rhombohedral MoFe3O6 [R3]; DFT (r2SCAN); conventional cell volume (hexagonal axes) 311.7 Å³; number of atoms in the cell 30; volume per atom 10.39 Å³
Co13Pd2 [P-1]; DFT (r2SCAN); conventional cell volume (Z = 1) 174.6 Å³; volume per atom 11.64 Å³
tetragonal VHgLiO4 [P-42_1m]; r2SCAN+rVV10; conventional cell volume (Z = 2) 189.3 Å³
ZrNbGe2Si2 [C2]; optB88-vdW; conventional cell volume 203.5 Å³; number of atoms in the cell 12